Simulation summary

tetragonal Cu2MgSnSe4 in I-42m / GGA-PBEsol / unit cell volume: 379.0 Å³ / number of atoms in the cell: 16
cubic YCu5 in F-43m / r²SCAN / volume of the conventional unit cell (Z = 4): 339.8 Å³
monoclinic AsO2Cl3 in C2/c / r2SCAN+D4 / volume of the unit cell: 576.0 Å³ / number of formula units Z: 4
SbGa3N3As in P3m1 / SCAN+rVV10 / cell volume (8 atoms): 125.8 Å³